According to r²SCAN, Ca3AuZn8 (R3m) has a unit cell volume (hexagonal axes, Z = 3) of 653.4 Å³. At the MACE-MPA-0 (machine-learned potential) level, MnFeCo₆B₄ (Amm2) shows a unit cell volume (24 atoms) of 208.8 Å³. At the HSE06 level, Ga₅Al₄SbAs₈ (Imm2) shows a unit cell volume of 847.8 Å³ and a number of atoms in the cell of 36. At the r²SCAN level, GdLu₆AlMo₁₂O₄₈ (P1) shows a unit cell volume of 1306 Å³ and a number of formula units Z of 1. At the rev-vdW-DF2 level, copper gallium oxide (CuGaO₂) (Cmc2₁) shows a unit cell volume of 187.5 Å³ and a number of formula units Z of 4. At the mBEEF level, LiSrIrH₆ (F4̄3m) shows a unit cell volume of 396.9 Å³, a number of formula units Z of 4 and a volume per atom of 11.02 Å³. According to GGA-PBEsol, NiAs-type titanium monotelluride has a unit cell volume of 81.60 Å³ and a number of atoms in the cell of 4. According to PET-MAD-S 1.6 (machine-learned potential), Hf₄Zr₄Mo₃WIr₄ (P4̄3m) has a unit cell volume of 284.8 Å³ and a number of formula units Z of 1. According to GGA-PBEsol, SnCdHg₂S₄ (I4̄) has a unit cell volume (Z = 2) of 431.7 Å³. At the PET-MAD-S 1.6 (machine-learned potential) level, Ag2CuIn4 (C2/m) shows a unit cell volume (14 atoms) of 296.1 Å³. According to r²SCAN, silver(II) oxide (AgO) (C2/m) has a unit cell volume (Z = 4) of 106.6 Å³. According to r2SCAN+rVV10, PbMgCdBr₆ (P3̄1c) has a unit cell volume (Z = 2) of 544.1 Å³. At the GGA-PBEsol level, lithium cuprate (Li₂CuO₂) (Immm) shows a unit cell volume of 97.34 Å³ and a number of atoms in the cell of 10. According to r²SCAN, TaNbO4 (P21) has a unit cell volume of 140.5 Å³, a number of formula units Z of 2 and a volume per atom of 11.71 Å³. According to r2SCAN+rVV10, Cs2LiVS4 (Fddd) has a unit cell volume (Z = 8) of 1920 Å³ and a volume per atom of 30.00 Å³. According to MS2, lithium bismuthide (Li₃Bi) (P6₃/mmc) has a unit cell volume (Z = 2) of 165.7 Å³. At the B3LYP level, beryllium hexaaluminate (BeAl₆O₁₀) (P2₁/c) shows a unit cell volume (136 atoms) of 1195 Å³. At the HSE06 level, Ca2CdAs2 (Cmc21) shows a unit cell volume (Z = 4) of 513.6 Å³ and a volume per atom of 25.68 Å³. At the GGA-PBEsol level, BeAg2VSe4 (I-4) shows a unit cell volume of 351.9 Å³, a number of formula units Z of 2 and a volume per atom of 21.99 Å³. At the HSEsol level, Fr₂Rb₂CuAg₃Te₄ (Cm) shows a unit cell volume (Z = 2) of 830.4 Å³. According to r²SCAN, TiFeCoIn (F-43m) has a unit cell volume of 217.2 Å³ and a number of formula units Z of 4. At the GGA-PBEsol level, TlGaTe2 (I4/mcm) shows a unit cell volume of 471.6 Å³ and a number of formula units Z of 4. According to r²SCAN, LaCuAl₃ (I4mm) has a unit cell volume of 196.0 Å³ and a number of formula units Z of 2. At the vdW-DF-C09 level, In2Bi2Te5 (P-3m1) shows a unit cell volume (9 atoms) of 290.6 Å³ and a volume per atom of 32.28 Å³.